When Ga6N2P2BiSb [P1] is calculated with PET-OMat-S (machine-learned potential), the Voigt–Reuss–Hill shear modulus is 40.41 GPa, the Young's modulus (Voigt–Reuss–Hill average) is 102.3 GPa, the highest Γ-point phonon frequency of the simulation cell is 529.5 1/cm, the ΔH_mix relative to Ga3NPSb (Cm) and Ga3NPBi (Cm) is 3.309 meV atom⁻¹, the Poisson's ratio (Hill) is 0.266 and the polycrystalline longitudinal elastic wave velocity v_l is 4.671 km/s.
We ran Boltzmann equation in r²SCAN+U on BiMnGaO5 [Pbam] and found that its wave-like tunneling fraction of the lattice thermal conductivity at 300 K from the Boltzmann transport equation with r2SCAN+U is 11.21 % and its mean relative phonon linewidth at 300 K (r2SCAN+U) is 2.0 %.
We ran r2SCAN meta-GGA on Au2Ga2Se3S [C2] and found that its main component V_zz of the EFG tensor at Ga is -4.72 ×10²¹ V/m², its electric field gradient asymmetry η at the gallium nucleus is 0.90, its absolute value of eQV_zz/h at the gallium nucleus is 19.5 MHz, its maximum gallium nuclear quadrupole resonance (NQR) frequency is 11.0 MHz, its main component V_zz of the EFG tensor at S is -7.59 ×10²¹ V/m² and its electric field gradient asymmetry η at the sulfur nucleus is 0.14.
When CuOF2 [C2/m] is calculated with r²SCAN+rVV10 shifted to the HSE06 gap, the refractive index at 589 nm for light polarized at 45° to a is 1.44, the index of refraction at 27° to the b-axis for a wavelength of 589 nm is 1.61 and the n(589 nm) at 38° from c is 1.62.
When RbK2NpO5 [Immm] is calculated with HSE06 hybrid DFT, the calculated E_g^dir is 3.19 eV, the calculated band gap with SOC is 2.64 eV and the calculated smallest same-k valence-to-conduction gap with SOC is 2.77 eV.
We ran r2SCAN meta-GGA on Zr8Pt2AgAu [I4/mmm] and found that its wavenumber of the lowest-lying optical phonon at the Brillouin zone centre (negative if imaginary) is 36.25 1/cm.
We ran r2SCAN meta-GGA on Mg2Ir5Si3 [Cmc2_1] and found that its atomic volume is 14.4 A^3/atom.
We ran HSE06 hybrid DFT on Cu2ZnGeS4 [Ama2] (+1.5% biaxial strain in the (100) plane, other dimensions held) and found that its calculated electronic band gap is 0.00 eV. In experiments on unstrained Cu2ZnGeS4 (phase not stated), the band gap is 2.0 eV (direct).
When Pt7Ge3Si [P-6m2] is calculated with r2SCAN meta-GGA, the D(E) averaged from about 0.4 eV below to about 0.4 eV above E_F is 0.331 states/eV per atom.
When Hf5Te4 [I4/m] is calculated with r2SCAN meta-GGA, the root-mean-square displacement of Hf along one axis at 0 K is 0.032 Å and the root-mean-square displacement of Te along one axis at 0 K is 0.035 Å.
When MgCN2 [I-42d] is calculated with r2SCAN meta-GGA, the incompressibility is 61 GPa.
We ran r2SCAN meta-GGA on double perovskite Sr2GdIrO6 and found that its Gd atomic magnetic moment μ(Gd) is 6.81 μB and its Ir atomic magnetic moment μ(Ir) is -0.85 μB.